First-principles data

At the r2SCAN+rVV10 level, TaB2 (10-11) [P6/mmm] deposited on Ag3AsSe3 (11-20) [R3c] (remark: this method failed a lab check: work of separation) shows a W_sep of 1.30 J m-2.
At the r²SCAN level, SrY2Ru [P4/mmm] shows a number of electrons in occupied 4d states per Y atom of 2.0, an Y 4d-band center vs. E_F (occupied states) of -1.66 eV, a number of electrons in occupied 4d states per Ru atom of 7.5 and a Ru 4d-band center vs. E_F (occupied states) of -1.98 eV.
According to PBEsol, HfPtO4 [I41md] has a minimum optical phonon frequency ω_min at the Γ point (imaginary modes negative) of 84.16 1/cm.
At the HSE06 with spin–orbit coupling level, the AlAs0.125Sb0.875–AlP0.0625Sb0.9375 heterointerface on a (110) InAs substrate shows a CBO (AlP0.0625Sb0.9375 − AlAs0.125Sb0.875) of -0.027 eV, a VBO (AlAs0.125Sb0.875 − AlP0.0625Sb0.9375) of -0.037 eV, a computed band gap E_g of AlAs0.125Sb0.875 of 1.487 eV and a computed band gap E_g of AlP0.0625Sb0.9375 of 1.424 eV.
According to r²SCAN, Rh5Sn [Cmmm] has a nearest-neighbour Rh–Rh distance of 2.66 Å and a first-neighbor distance r(Rh–Sn) of 2.75 Å.
According to r2SCAN+rVV10, Sr2Ag4SnBi3 [P-4m2] has a number of electrons in occupied 6s states per Bi atom of 1.8, a Bi 6s-band center vs. E_F (occupied states) of -11.14 eV, a number of electrons in occupied 6p states per Bi atom of 4.1 and a Bi 6p-band center vs. E_F (occupied states) of -2.65 eV.
At the PBEsol level, Y2MnNi4P3 [P-4m2] shows an E_form of -0.94 eV per atom.
According to r²SCAN, LuB12H12 [C2/c] has a computed energy band gap of 1.00 eV.
At the PBEsol level, Hf3Fe [Cmcm] (+1% biaxial strain in the (001) plane) shows a mean atomic volume of 18.8 Å3/atom.
At the r²SCAN level, Li2U2ZrS6 [C2/m] shows a computed energy band gap of 0.00 eV.
According to r2SCAN+U, Cs2U3ReO12 [R-3m] has a hole eff. mass (ab plane) of 29 mₑ.
At the r²SCAN level, ordered LaCoZn0.5Cd0.5 [P-3m1] (remark: doubtful: a missing or small moment may come from starting with too little spin, or none) shows a mean atomic volume of 21.8 Å3/atom.
According to r2SCAN+rVV10, GaSnSe2 [I4/mcm] has an optical absorption per unit volume of a small spherical particle in water between 400 and 700 nm of 12 μm²/μm³ and an optical absorption per unit volume of a small spherical particle in water between 700 and 1350 nm of 8.3 μm²/μm³.
At the r²SCAN level, C49 hafnium disilicide shows a mass density of 8.01 g/cm3, an energy above the lowest-energy combination of other phases of 10 meV per atom and a DOS at the Fermi level of 0.22 per eV per atom. In experiments on it, the density is 8030 kg/m³ (C49).
According to r²SCAN, MoRh3Pt12 [P4/mmm] has a mean Bader effective charge Q_B of Mo of 1.29 e, a mean Bader effective charge Q_B of Rh of 0.24 e and a mean Bader effective charge Q_B of Pt of -0.17 e.
At the r²SCAN level, Y6As3P2Te [C2/m] shows an ω_p of 3.17 eV, a r.m.s. Fermi speed of 7.51 ×10⁵ m/s, a ρλ of 38.0 ×10⁻¹⁶ Ω m², a min. plasma freq. of 2.73 eV, a maximum plasma energy ħω_p of 3.51 eV and a figure of merit ρλ along the optimal transport axis of 32.2 ×10⁻¹⁶ Ω m².
At the r²SCAN level, La2YBiTe2 [C2] shows a bulk modulus of 57 GPa.
At the r²SCAN level, Ni2In3 [P-3m1] (uniaxial [11-20] strain of +0.8%) shows a minimum optical phonon frequency ω_min at the Γ point (imaginary modes negative) of 111.2 1/cm.
According to r2SCAN+rVV10 with HSE06 band edges, O on S's site in Ge2S3 [Pnma] (site 4c at 0.27 0.25 0.71, in the growth that favours it most) has an energy of defect formation with the Fermi level at the gap centre of 0.62 eV.
According to r²SCAN, ScFePd4Ga2 [P4/mmm] has an ω_p of 3.76 eV, a r.m.s. Fermi speed of 3.85 ×10⁵ m/s, a ρλ of 15.9 ×10⁻¹⁶ Ω m², a min. plasma freq. of 2.77 eV, a maximum plasma energy ħω_p of 4.17 eV and a figure of merit ρλ along the optimal transport axis of 13.1 ×10⁻¹⁶ Ω m².
According to PET-MAD-S 1.6 (machine-learned potential), ordered ZnSe0.5S0.25Te0.25 [Cm] has a mean atomic volume of 23.4 Å3/atom.
At the HSE06 with spin–orbit coupling level, holes in filled skutterudite ThFe4P12 shows a Seebeck coefficient at 300 K and a carrier concentration of 1e+18 cm⁻³ of 325 μV K⁻¹, a Seebeck coefficient at 300 K and a carrier concentration of 1e+19 cm⁻³ of 145 μV K⁻¹ and a Seebeck coefficient at 300 K and a carrier concentration of 1e+20 cm⁻³ of 42 μV K⁻¹.
According to LDA, SrHfP2 [R-3m] has a N(E) within ~0.2 eV of E_F of 0.161 states/eV per atom and a mean Fermi velocity ⟨v_F⟩ of 6.048 10⁵ m/s.
According to r²SCAN, Rb2Th(BO3)2 [R-3m] has a first-neighbor distance r(B–O) of 1.38 Å, a first-neighbor distance r(Th–O) of 2.31 Å and a first-neighbor distance r(Rb–O) of 2.98 Å.
At the r2SCAN+U level, Ra2FeTaO6 [Fm-3m] shows a number of electrons in occupied 3d states per Fe atom of 5.6, a centre of gravity of the occupied Fe 3d states with respect to the top of the valence band of -5.80 eV, a number of electrons in occupied 5d states per Ta atom of 2.4, a centre of gravity of the occupied Ta 5d states with respect to the top of the valence band of -3.21 eV, a number of electrons in occupied 2p states per O atom of 5.2 and a centre of gravity of the occupied O 2p states with respect to the top of the valence band of -1.85 eV.
At the r2SCAN+rVV10 level, C10H12Cl4MnN2 [P-1] shows a mean Bader effective charge Q_B of N of -1.35 e, a mean Bader effective charge Q_B of H of 0.20 e, a mean Bader effective charge Q_B of Mn of 1.35 e, a mean Bader effective charge Q_B of C of 0.20 e and a mean Bader effective charge Q_B of Cl of -0.75 e.
According to r²SCAN, Y3Ir2Zn9 [Immm] has a stiffness matrix element C44 of 30.6 GPa, a stiffness matrix element C55 of 62.4 GPa and a stiffness matrix element C66 of 54.0 GPa.
At the HSE06 level, Ba2CN2Cl2 [C2/m] (on the lattice of Eu2CN2Cl2) shows a computed smallest direct gap of 5.311 eV.
At the r2SCAN with HSE06 band edges level, Ti on Al's site in CaAl2SiO6 [Cc] (site 4a at 0.3 0.4 0.97) (remark: further charges may be stable) shows an emission FWHM at 300 K for hole capture in charge state 0 of 0.84 eV.
According to r2SCAN with HSE06 band edges, the NiAs–AlSb (001) interface (remark: this method failed a lab check: a barrier's change between two contacts on one III–V crystal; this method failed a lab check: a barrier's change between two nitrides or other such compounds on Si or Ge) has a Schottky barrier to the conduction band of 1.00 eV and a Schottky barrier to the valence band of 0.58 eV.
According to derived from displacements and Berry phases for the dielectric response (r2SCAN+U), CuCr2O4 [I41/amd] has a lowest polar phonon frequency of 50 1/cm.
According to r²SCAN, Ce6Pd6P17 [I-43m] has a number of electrons in occupied 3p states per P atom of 3.5 and a P 3p-band center vs. E_F (occupied states) of -4.16 eV.